According to AM05+SOC, YPd$_{2}$B$_{2}$C (yttrium palladium borocarbide) (I4/mmm, #139) has an electronic density of states near the Fermi level (within about 0.2 eV) of 0.462 states/eV per atom.
According to PBEsol, Co$_{8}$Pt (I4/mmm, #139) has an electronic density of states near the Fermi level (within about 0.2 eV) of 1.080 states/eV per atom, a DOS spin polarization near E$_{F}$ of -66.15 % and a maximum spin magnetic moment on a single atom of 1.659 μB.
At the HSE06+D3(BJ) level, HfSTe (Aem2) (+6.75% shear strain between [001] and [010]) shows an electronic density of states near the Fermi level (within about 0.2 eV) of 0.083 states/eV per atom.
According to WC+SOC, MgHfCu$_{2}$Ga$_{2}$ (P-3m1, #164) has an electronic density of states near the Fermi level (within about 0.2 eV) of 0.282 states/eV per atom.
According to r²SCAN, VCr$_{4}$Mo$_{2}$ (R-3m, #166) has an electronic density of states near the Fermi level (within about 0.2 eV) of 0.548 states/eV per atom.
At the r²SCAN level, a slab cut parallel to the (100) plane of TaIr$_{2}$Ga (~8 Å thick ({110} of the parent tetragonal lattice)) (remark: doubtful) shows an electronic density of states near the Fermi level (within about 0.2 eV) of 0.620 states/eV per atom.
At the PBEsol level, MgHfZrAg (P4mm, #99) shows an electronic density of states near the Fermi level (within about 0.2 eV) of 0.548 states/eV per atom, a ⟨v$_{F}$⟩ of 4.053 10⁵ m/s, a Hill shear modulus of 40.35 GPa, a Young's modulus E in the Hill approximation of 104.1 GPa, a c$_{11}$ of 138.7 GPa and a c$_{12}$ of 33.19 GPa.
At the HSE06 level, HfNb$_{3}$Zn$_{4}$ (I4/mmm, #139) shows an electronic density of states near the Fermi level (within about 0.2 eV) of 0.381 states/eV per atom, a Hill shear modulus of 69.92 GPa, a Young's modulus E in the Hill approximation of 179.7 GPa, a c$_{11}$ of 229.6 GPa, a c$_{12}$ of 96.29 GPa and a c$_{13}$ of 104.8 GPa.
According to r²SCAN+SOC, NbW$_{4}$Mo (C2/m, #12) has an electronic density of states near the Fermi level (within about 0.2 eV) of 0.370 states/eV per atom.
According to r²SCAN, TiNiCu$_{2}$ (P4/nmm, #129) has an electronic density of states near the Fermi level (within about 0.2 eV) of 0.453 states/eV per atom.
According to PBEsol, ZrNiCuSi$_{2}$ (I-4m2, #119) (+2.4% strain along [100], no Poisson relaxation) has an electronic density of states near the Fermi level (within about 0.2 eV) of 0.282 states/eV per atom, a strain-induced change in total energy of 6.298 meV per atom and a longitudinal stress in uniaxial tension (+) or compression (−) of 6.097 GPa.
According to MS2, WZnAl$_{2}$ (I-4m2, #119) has an electronic density of states near the Fermi level (within about 0.2 eV) of 0.137 states/eV per atom.
According to r²SCAN, TaW$_{3}$Cu$_{2}$ (Cmmm, #65) (-3% strain applied along the [010] axis) has an electronic density of states near the Fermi level (within about 0.2 eV) of 0.637 states/eV per atom, a strain-induced change in total energy of 10.53 meV per atom and a longitudinal stress in uniaxial tension (+) or compression (−) of -7.284 GPa.
According to r²SCAN, FeCoNi (Amm2) has an electronic density of states near the Fermi level (within about 0.2 eV) of 0.723 states/eV per atom, a DOS spin polarization near E$_{F}$ of -62.60 % and a maximum spin magnetic moment on a single atom of 2.905 μB.
According to WC, RuO2 (P42/mnm) (+3% biaxial strain in the (110) plane) has an electronic density of states near the Fermi level (within about 0.2 eV) of 0.617 states/eV per atom.
At the LDA (VWN) level, CoCu$_{2}$Al$_{3}$ (P-3m1, #164) shows an electronic density of states near the Fermi level (within about 0.2 eV) of 0.289 states/eV per atom.
At the HSE06 level, Ti$_{4}$In$_{3}$ (P6/mmm, #191) shows an electronic density of states near the Fermi level (within about 0.2 eV) of 0.363 states/eV per atom.
At the WC level, MgLu$_{3}$O (Pm-3m, #221) shows an electronic density of states near the Fermi level (within about 0.2 eV) of 0.477 states/eV per atom.
According to r²SCAN, V2CrRuN4 (P3m1) (-2.4% uniaxial strain along [1-100]) has an electronic density of states near the Fermi level (within about 0.2 eV) of 0.579 states/eV per atom, a strain-induced change in total energy of 7.993 meV per atom and a longitudinal stress in uniaxial tension (+) or compression (−) of -12.19 GPa.
According to r²SCAN, Pd3Sn (Pmmn) has an electronic density of states near the Fermi level (within about 0.2 eV) of 0.364 states/eV per atom.
At the PBEsol+SOC level, a (0001) film of Ti3Mo2 (about 9 Å thick ({111} on the underlying cubic axes)) shows an electronic density of states near the Fermi level (within about 0.2 eV) of 1.296 states/eV per atom.
At the PBEsol+SOC level, WMn$_{2}$Pt (P4/mmm, #123) (+1.6% strain applied along the [110] axis) shows an electronic density of states near the Fermi level (within about 0.2 eV) of 0.829 states/eV per atom, a maximum spin magnetic moment on a single atom of 1.193 μB and a largest magnitude of the atomic orbital moment μ$_{L}$ of 0.019 μB.
According to rev-vdW-DF2, CaSc$_{2}$Au$_{3}$ (P4/mmm, #123) has an electronic density of states near the Fermi level (within about 0.2 eV) of 0.695 states/eV per atom.
According to MS-PBEl, FePt$_{5}$ (C2/m, #12) has an electronic density of states near the Fermi level (within about 0.2 eV) of 0.947 states/eV per atom, a DOS spin polarization near E$_{F}$ of -4.25 % and a maximum spin magnetic moment on a single atom of 3.356 μB.
At the r²SCAN level, Rh$_{2}$NiGe (P4/mmm, #123) shows an electronic density of states near the Fermi level (within about 0.2 eV) of 0.960 states/eV per atom and a ⟨v$_{F}$⟩ of 2.937 10⁵ m/s.
According to WC, Sc4PSe3 (Pm-3m) (+2% biaxial strain in the (111) plane) (remark: doubtful) has an electronic density of states near the Fermi level (within about 0.2 eV) of 0.481 states/eV per atom.
According to SCAN, Mg$_{2}$Ti$_{4}$CN (P-3m1, #164) (same cell size and shape as Mg$_{2}$Zr$_{4}$CN) has an electronic density of states near the Fermi level (within about 0.2 eV) of 0.809 states/eV per atom.
At the MGGAC level, Ga$_{2}$Se$_{2}$Te (R-3m, #166) (+1% (0001) biaxial strain, out-of-plane dimension fixed) shows an electronic density of states near the Fermi level (within about 0.2 eV) of 0.227 states/eV per atom.
At the LDA level, MoRu2Co (P4/mmm) (on the lattice of TaRu2Co) shows an electronic density of states near the Fermi level (within about 0.2 eV) of 0.890 states/eV per atom, a ⟨v$_{F}$⟩ of 4.141 10⁵ m/s and a maximum spin magnetic moment on a single atom of 0.000 μB.
At the r²SCAN level, CrRh (Pm-3m, #221) shows an electronic density of states near the Fermi level (within about 0.2 eV) of 1.023 states/eV per atom, a ⟨v$_{F}$⟩ of 3.830 10⁵ m/s, a DOS spin polarization near E$_{F}$ of 73.95 %, a Hill shear modulus of 52.91 GPa, a Young's modulus E in the Hill approximation of 145.6 GPa and a maximum spin magnetic moment on a single atom of 2.980 μB.
According to HSE06, ZrVSn (P4/nmm) has an electronic density of states near the Fermi level (within about 0.2 eV) of 0.384 states/eV per atom.
At the BEEF-vdW level, Sc$_{3}$Zn$_{2}$Ga (P-3m1, #164) shows an electronic density of states near the Fermi level (within about 0.2 eV) of 0.833 states/eV per atom.